formula	symmetry	method	result
trigonal Al5BP6	P3m1	r2SCAN meta-GGA	cell volume 229.1 Å³; number of atoms in the cell 12
monoclinic Na2WTe4O12	C2/c	r2SCAN+rVV10	cell volume (76 atoms) 1058 Å³
orthorhombic GeSi3	Pmmn	r2SCAN meta-GGA	unit-cell volume (8 atoms) 165.8 Å³; volume per atom 20.73 Å³
C16H8F2N2O2	P21/c	r2SCAN+D3(BJ)	cell volume 585.6 Å³; number of formula units Z 2; volume per atom 9.761 Å³
monoclinic K3Mo2O8	C2/c	r2SCAN+U	cell volume (52 atoms) 927.7 Å³; volume per atom 17.84 Å³
cubic Ta3Ni	Pm-3n	PET-OMat-S (machine-learned potential)	cell volume V 131.6 Å³; number of atoms in the cell 8
monoclinic PtPd2IrSi4	Pm	DFT-LDA	conventional cell volume (Z = 1) 113.9 Å³
orthorhombic EuNi5P3	Cmcm	r2SCAN meta-GGA	cell volume V 473.8 Å³; number of formula units Z 4
Hf3Pt2NiGe3	P3m1	HSE06 hybrid DFT	volume of the conventional unit cell 165.2 Å³; number of formula units Z 1
tetragonal CsLi2AsO4	I-42m	HSE06 hybrid DFT	cell volume 237.5 Å³; number of formula units Z 2
trigonal RbLiSO	P3m1	SevenNet-0 (machine-learned potential)	conventional cell volume (8 atoms) 196.5 Å³
monoclinic Co5Pd2	C2/m	MACE-MPA-0 (machine-learned potential)	conventional cell volume (Z = 2) 173.0 Å³
rocksalt sodium chloride	Fm-3m	r2SCAN+rVV10	unit-cell volume 172.6 Å³; number of atoms in the cell 8; volume per atom 21.57 Å³
tetragonal PbCdTeSe	P4/mmm	PET-OMat-S (machine-learned potential)	unit cell volume (4 atoms) 120.0 Å³; volume per atom 30.01 Å³
SnPb3Ge2Si2	C2	DFT (PBEsol)	unit cell volume (16 atoms) 470.4 Å³; volume per atom 29.40 Å³
rhombohedral Rb2CaP2O6	R-3m	r2SCAN meta-GGA	unit cell volume (hexagonal axes) 513.5 Å³; number of formula units Z 3